Computed values

| Crystal | Symmetry | Theory | Remark | Result |
|---|---|---|---|---|
| Ba3Ge2N2 | P21/m | r2SCAN+SOC | The undoped crystal's own electrons and holes change the coefficient by 10 μV/K or more up to 10²¹ per cm³ at 300 K, up to 10²¹ at 600 K and up to 10²¹ at 900 K, and the second set's often at heavier doping and lower temperature too. Those values, of which some even have their sign reversed, hang on the overlap, and on giving electrons and holes the same relaxation time. r2SCAN can close a real gap. HSE06 gives these bands no gap | electrical conductivity divided by relaxation time (undoped, third-best conducting axis, 300 K) 2.9 ×10¹⁸ per Ω m s; electrical conductivity divided by relaxation time (undoped, third-best conducting axis, 600 K) 2.9 ×10¹⁸ per Ω m s; electrical conductivity divided by relaxation time (undoped, third-best conducting axis, 900 K) 2.9 ×10¹⁸ per Ω m s |
| As2Ge2Te5 | P-3m1 | r2SCAN+SOC | The undoped crystal's own electrons and holes change the coefficient by 10 μV/K or more up to 10¹⁸ per cm³ at 300 K, up to 10¹⁹ at 600 K and up to 10²⁰ at 900 K, and the second set's often at heavier doping and lower temperature too. Those values hang on the gap, and on giving electrons and holes the same relaxation time. r2SCAN usually makes a gap too narrow. HSE06 gives these bands a gap of 0.37 eV | intrinsic conductivity per unit relaxation time (σ/τ) at T = 300 K 0.098 ×10¹⁸ per Ω m s; intrinsic conductivity per unit relaxation time (σ/τ) at T = 600 K 2.1 ×10¹⁸ per Ω m s; intrinsic conductivity per unit relaxation time (σ/τ) at T = 900 K 7.5 ×10¹⁸ per Ω m s |
| As2Ba2Ge | P21/c | r2SCAN+SOC | The undoped crystal's own electrons and holes change the coefficient by 10 μV/K or more up to 10¹⁸ per cm³ at 600 K and up to 10¹⁹ at 900 K, and the second set's often at heavier doping and lower temperature too. Those values, of which some even have their sign reversed, hang on the gap, and on giving electrons and holes the same relaxation time. r2SCAN usually makes a gap too narrow. HSE06 gives these bands a gap of 0.91 eV | intrinsic conductivity per unit relaxation time (σ/τ) at T = 600 K 0.011 ×10¹⁸ per Ω m s; intrinsic conductivity per unit relaxation time (σ/τ) at T = 900 K 0.17 ×10¹⁸ per Ω m s |
| Ga4GeSb2Se | I-42m | HSE06+SOC | - | intrinsic conductivity per unit relaxation time (σ/τ) at T = 300 K 1e-05 ×10¹⁸ per Ω m s; intrinsic conductivity per unit relaxation time (σ/τ) at T = 600 K 0.011 ×10¹⁸ per Ω m s; intrinsic conductivity per unit relaxation time (σ/τ) at T = 900 K 0.16 ×10¹⁸ per Ω m s |
| La6Ge3S14 | P3 | r2SCAN+SOC | - | intrinsic conductivity per unit relaxation time (σ/τ) at T = 900 K 0.00066 ×10¹⁸ per Ω m s |
| CaCd2Sb2 | P-3m1 | HSE06+SOC | - | intrinsic conductivity per unit relaxation time (σ/τ) at T = 300 K 2.2e-05 ×10¹⁸ per Ω m s; intrinsic conductivity per unit relaxation time (σ/τ) at T = 600 K 0.019 ×10¹⁸ per Ω m s; intrinsic conductivity per unit relaxation time (σ/τ) at T = 900 K 0.25 ×10¹⁸ per Ω m s |
| As2Se2Te | C2/m | HSE06+SOC | - | intrinsic conductivity per unit relaxation time (σ/τ) at T = 600 K 0.0013 ×10¹⁸ per Ω m s; intrinsic conductivity per unit relaxation time (σ/τ) at T = 900 K 0.046 ×10¹⁸ per Ω m s |
| Ag2GeMgSe4 | I-4 | HSE06+SOC | - | intrinsic conductivity per unit relaxation time (σ/τ) at T = 900 K 0.00040 ×10¹⁸ per Ω m s |
| Al2BaSi2 | Cmcm | r2SCAN+SOC | The undoped crystal's own electrons and holes change the coefficient by 10 μV/K or more up to 10²¹ per cm³ at 300 K, up to 10²¹ at 600 K and up to 10²¹ at 900 K, and the second set's often at heavier doping and lower temperature too. Those values, of which some even have their sign reversed, hang on the overlap, and on giving electrons and holes the same relaxation time. r2SCAN can close a real gap | intrinsic conductivity per unit relaxation time (σ/τ) at T = 300 K 97 ×10¹⁸ per Ω m s; intrinsic conductivity per unit relaxation time (σ/τ) at T = 600 K 98 ×10¹⁸ per Ω m s; intrinsic conductivity per unit relaxation time (σ/τ) at T = 900 K 100 ×10¹⁸ per Ω m s |
| Ag2BaS4Ti | I222 | HSE06+SOC | - | intrinsic conductivity per unit relaxation time (σ/τ) at T = 900 K 0.0028 ×10¹⁸ per Ω m s |
| Ba2GeSe4 | P21/m | r2SCAN+SOC | - | electrical conductivity per relaxation time σ/τ of the undoped material in its most conductive direction at 900 K 0.00022 ×10¹⁸ per Ω m s; σ/τ (no doping, second principal direction, T = 900 K) 4.4e-05 ×10¹⁸ per Ω m s; electrical conductivity divided by relaxation time (undoped, third-best conducting axis, 900 K) 1.8e-05 ×10¹⁸ per Ω m s |
| GeS | P21/m | r2SCAN+SOC | The undoped crystal's own electrons and holes change the coefficient by 10 μV/K or more up to 10¹⁹ per cm³ at 600 K and up to 10¹⁹ at 900 K, and the second set's often at heavier doping and lower temperature too. Those values hang on the gap, and on giving electrons and holes the same relaxation time. r2SCAN usually makes a gap too narrow. HSE06 gives these bands a gap of 0.47 eV | electrical conductivity divided by relaxation time (undoped, third-best conducting axis, 300 K) 0.0046 ×10¹⁸ per Ω m s; electrical conductivity divided by relaxation time (undoped, third-best conducting axis, 600 K) 0.11 ×10¹⁸ per Ω m s; electrical conductivity divided by relaxation time (undoped, third-best conducting axis, 900 K) 0.40 ×10¹⁸ per Ω m s |